Computed values

| formula | space group | case | observed | functional | remark | result |
|---|---|---|---|---|---|---|
| GaIn₂AsSb₂ | Imm2 | - | - | PET-MAD-S 1.6 (machine-learned potential) | - | shear modulus (Hill average) 24.75 GPa; Young's modulus (Hill average) 63.27 GPa; Poisson's ratio (Hill average) 0.278; Vickers hardness (empirical estimate) 3.737 GPa; longitudinal speed of sound in a polycrystal 3.794 km/s; transverse speed of sound in a polycrystal 2.103 km/s |
| hausmannite (Mn₃O₄) | - | - | bulk modulus = 137.4 GPa | r2SCAN+U | - | bulk modulus 142 GPa |
| RbCN | Pmmn | - | - | PET-MAD-S 1.6+D3(BJ) (machine-learned potential) | - | lowest optical phonon at the zone centre (negative if imaginary) 38.98 cm⁻¹ |
| Y6GaAl2 | Immm | (101) surface, ending in Y over Ga and, on the other side, ending in Al over 2 Y | - | DFT-r2SCAN | - | mean surface energy 1.22 J/m²; mean tensile surface stress averaged over directions 0.9 N/m |
| silver zinc fluoride (Ag₃ZnF₆) | P2₁/c | - | - | DFT-r2SCAN | - | shear modulus 15.0 GPa; Young's modulus 42.1 GPa; Poisson ratio 0.40; density 6.16 g/cm³; hydrostatic bulk modulus 71.0 GPa; universal anisotropy index 1.5 |
| rubidium lithium zirconium oxide (Rb₂Li₂ZrO₄) | C2/m | - | - | DFT-r2SCAN | - | energy above hull 18 meV/atom; cohesive energy 4.83 eV/atom; density 4.53 g/cm³ |
| RbZnAlF6 | Imma | - | - | DFT-r2SCAN | - | theoretical band gap 5.64 eV |
| intermetallic V₇Al₄₅(201̄) | C2/m | outermost layer 4 Al, subsurface Al | - | DFT-r2SCAN | - | work function 4.37 eV |
| Mn₂CdNAs | Cmcm | - | - | DFT-HSE06 | - | largest spin moment on one atom 3.604 μB |
| W₇Sc₈Gd₈TeO₄₈ | P1 | - | - | DFT-r2SCAN | - | volume 12.4 Å³ per atom |
| gallium phosphide (GaP) | - | Si-for-Ga substitution | GaP (zincblende, F-43m): defect level below the conduction band = 82.1 meV (for Si, donor) | DFT-HSE06 | - | transition level above valence band (+1/0) 2.15 eV; transition level below conduction band (+1/0) 0.12 eV |
| titanium telluride (TiTe₄) | P4/mcc | - | - | r2SCAN+rVV10 | - | formation energy -0.47 eV per atom |
| intermetallic Ca₂MgAu₄Sn₃ | P4̄m2 | - | - | DFT-r2SCAN | - | interband ε2 (0.5 eV) 71; interband ε2 (0.75 eV) 35; interband ε2 (1 eV) 17; interband ε2 (1.25 eV) 16; interband ε2 (1.5 eV) 15; interband ε2 (2 eV) 13 |
| copper indium phosphide (Cu₅InP) | P4/mmm | - | - | r2SCAN+rVV10 | - | density of states within about 0.2 eV of the Fermi level 0.263 states/eV per atom |
| AgTiF7 | P2/c | - | - | DFT-HSE06 | - | theoretical least direct gap 2.96 eV; theoretical band gap with spin-orbit coupling 2.78 eV |
| Nb₇B₆C₃ | Cmmm | - | - | DFT-r2SCAN | without LO-TO splitting | highest zone-center phonon 783 cm⁻¹ |
| zinc indium titanium fluoride (ZnInTiF₆) | C2/c | - | - | r2SCAN+U | - | effective density of valence states at 300 K 1.6e+21 per cm³; distance to the next valence band of its spin 0.00 eV; distance to the valence top of the other spin 1.45 eV |
| CoNi4 | R-3m | -1.2% uniaxial strain along [0001] | - | PBEsol+DMFT | - | largest lasting moment of a d shell in the paramagnet 0.920 μB; largest instantaneous moment of a d shell 1.651 μB; mass enhancement of the quasiparticles 2.207 |
| iron cobalt silicide (Fe₅Co₆Si) | Immm | (011) surface plane | - | DFT-r2SCAN | - | surface energy 2.75 J/m² |
| C₂₂H₁₆AgN₂O₈S₈ | P1̄ | - | - | r2SCAN+rVV10 | - | wavelength (dip in reflectance) 690 nm; reflectance (dip in reflectance) 6 % |
| ZnCr₂O₄(100) [Fd3̄m]/TiPtGe(100) [F4̄3m] heterostructure | - | - | - | r2SCAN+rVV10 with HSE06 band edges | - | valence offset (film less substrate) -1.98 eV; conduction offset (film less substrate) 0.77 eV |
| Sn₃Ge₈Si | P3m1 | +2.25% [112̄0]/[0001] shear strain | - | DFT-r2SCAN | without LO-TO splitting | highest zone-center phonon 371 cm⁻¹ |
| Cd₄Mg₂S₃Se₃ | P3m1 | pressure: 3 GPa | - | DFT-r2SCAN | - | lowest optical phonon at the zone centre (negative if imaginary) 21.82 cm⁻¹; mean electronic relative permittivity 5.167; long-wavelength refractive index (mean over directions) 2.273 |
| CuAu-I ordered GaInAs₂ | P4̄m2 | Be-for-Ga substitution neighboring a missing Ga atom, ordered mixed crystal | - | DFT-HSE06 | Be_Ga–v_Ga can rearrange into a lower defect; v_Ga can rearrange into a lower defect | binding energy (positive if they attract) (Fermi level at mid-gap) -0.15 eV; binding energy (positive if they attract) (Fermi level at the conduction band's bottom) -0.39 eV |